hexagonal LiBaP in P6$_3$/mmc / HSE06 with spin–orbit coupling / Seebeck coefficient S of the undoped material at 900 K -230 μV K⁻¹
tetragonal LaRuGe$_3$ in I4mm / DFT (r2SCAN) / ħΩ_p 4.0 eV / RMS Fermi speed 0.55 ×10⁶ m/s / density of states at the Fermi level for both spins 0.39 per eV per atom / Eliashberg coupling constant λ 0.37 / transport e-ph coupling strength (λ$_{tr}$) 0.38 / phonon energy ħω where cumulative λ$_{tr}$(ω) reaches λ$_{tr}$/2 15 meV
trigonal Hg$_2$Be$_4$S$_3$Se$_3$ in P3m1 / evGW0@PBEsol / calculated E$_g$^dir 1.998 eV
monoclinic Sr$_2$CaMgSe$_4$ in P2/m, at 300 K / r2SCAN+rVV10 / wavenumber below which modes carry 50% of the heat in a polycrystal with 100 nm grains 71 cm^-1 / wavenumber below which modes carry 90% of the heat in a polycrystal with 100 nm grains 147 cm^-1
monoclinic Ca(OH)I in C2/m / r2SCAN+rVV10 / slope of E$_g$ versus pressure 164 meV/GPa / calculated change in band gap per unit volumetric strain -4.94 eV / calculated dE_g^dir/d ln V -4.95 eV / bulk modulus of elasticity 30.2 GPa
potassium (110) deposited on sodium tantalate (120) / r2SCAN+rVV10 / separation between the metal and substrate slabs 1.54 Å
monoclinic La$_2$RuAgGa in P2$_1$/m / DFT (r2SCAN) / plasma frequency 2.97 eV / square root of the mean-square Fermi velocity 3.77 ×10⁵ m/s / resistivity–mean free path product (ρλ) 22.3 ×10⁻¹⁶ Ω m² / minimum plasma energy ħω_p 2.41 eV / ω$_p$,max 3.52 eV / ρλ product along the best axis 17.0 ×10⁻¹⁶ Ω m²
Rb2AgNbO4 in I-4 / DFT (r2SCAN) / conduction-band effective mass 0.71 m0
La2PdAl7 in I41md / DFT (r2SCAN) (remark: metallic, and in good metals electrons carry most of the heat) / B/G ratio 1.65 / longitudinal wave speed c$_L$ 5.67 km s⁻¹ / transverse elastic wave velocity v$_t$ 3.28 km s⁻¹ / Debye velocity 3.64 km s⁻¹ / T$_{Debye}$ 395 K / minimum phonon thermal conductivity 0.90 W/mK
orthorhombic HfSeH$_2$ in Pmn2$_1$ / RPA@r2SCAN / formation energy from the elements -0.79 eV/atom
tetragonal Ti$_4$MoIr$_3$ in I4/mmm, neutral V$_\text{Ti}$, 32-atom cell / DFT (r2SCAN) / electronic density of states near the Fermi level (within about 0.4 eV) 0.394 states/eV per atom
trigonal TiMo$_3$Si$_2$C$_6$ in P3m1, +1.5% uniaxial strain along [0001], other dimensions held / MACE-MPA-0 (machine-learned potential) (remark: without LO-TO splitting) / maximum zone-center phonon frequency (no LO-TO splitting) 642 cm^-1
monoclinic Rb$_2$BaNb$_2$O$_7$ in C2/m / DFT (r2SCAN) / electric field gradient (EFG) V$_{zz}$ at rubidium nuclei 1.47 ×10²¹ V/m² / EFG asymmetry (Rb) 0.01 / modulus of the rubidium nuclear quadrupole coupling e²Qq/h 4.74 MHz / max. NQR freq. (Rb) 2.37 MHz / electric field gradient (EFG) V$_{zz}$ at barium nuclei 2.42 ×10²¹ V/m² / EFG asymmetry (Ba) 0.07
ZrTi2AuN in P4/mmm / DFT (r2SCAN) / resistivity–mean free path product along the worst axis 34.5 ×10⁻¹⁶ Ω m²
GeSi2 in I41/amd / PBEsol on HSE06 bands with spin–orbit coupling / hole mobility within the (001) plane at 300 K 1273 cm2/V·s / 300 K hole mobility along the crystallographic c axis 1243 cm2/V·s / 300 K average hole mobility in the plane of the applied strain 1273 cm2/V·s / hole mobility perpendicular to the strained plane at 300 K 1243 cm2/V·s
Ba$_3$SnO (111) grown on zirconium molybdate (20$\bar{1}$) / r2SCAN+rVV10 (remark: this method failed a lab check: work of separation) / W$_{sep}$ 2.31 J m-2
Ta4Ni2N in Fd-3m, neutral N vacancy, N-rich / DFT (r2SCAN) / unrelaxed defect formation energy 4.41 eV / total magnetic moment change ΔM 0.0 μB
Ce4ON3 in Cmmm / DFT (r2SCAN) / plasma frequency 3.26 eV / square root of the mean-square Fermi velocity 3.69 ×10⁵ m/s / resistivity–mean free path product (ρλ) 21.3 ×10⁻¹⁶ Ω m² / minimum plasma energy ħω_p 3.18 eV / ω$_p$,max 3.42 eV / ρλ product along the best axis 19.5 ×10⁻¹⁶ Ω m²
cubic Tm$_3$Au$_3$Sb$_4$ in I$\bar{4}$3d, at 300 K / DFT (r2SCAN) / median MFP of heat-carrying phonons 41 nm / median velocity of the phonons responsible for heat conduction 1.7 km s⁻¹ / median relaxation time of heat-carrying phonons 22 ps
K3YIr2O9 in P63/mmc / DFT (r2SCAN) / mean atomic volume 14.7 A^3/atom
monoclinic Dy2O3 in C2/m, electrons / hybrid DFT (HSE06) / thermopower S with 1e+18 carriers/cm³ at 300 K -491 μV K⁻¹ / thermopower S with 1e+19 carriers/cm³ at 300 K -296 μV K⁻¹ / thermopower S with 1e+20 carriers/cm³ at 300 K -124 μV K⁻¹ / thermopower S with 1e+21 carriers/cm³ at 300 K -40 μV K⁻¹
trigonal Nb$_3$SIBr$_3$Cl$_3$ in P3m1 / hybrid DFT (HSE06) / calculated band gap 1.68 eV
La2Pd3Si5 in Ibam / DFT (r2SCAN) / La 5d contribution to N(E$_F$) in states per eV per La atom 0.30 / La 4f contribution to N(E$_F$) in states per eV per La atom 0.079 / Pd 4d contribution to N(E$_F$) in states per eV per Pd atom 0.15 / Si 3p contribution to N(E$_F$) in states per eV per Si atom 0.21
Sr2RhPt3 in R-3m / DFT (r2SCAN) / formation energy from the elements -0.82 eV/atom